Computed values

formula & space group & method & result \\
\hline
GaInZnSe$_4$ & I$\bar{4}$ & LDA & unit cell volume 335.0 Å³; number of atoms in the cell 14; volume per atom 23.93 Å³ \\
MoVSiGe$_3$ & Cm & PBEsol & volume of the unit cell 339.6 Å³; number of atoms in the cell 24 \\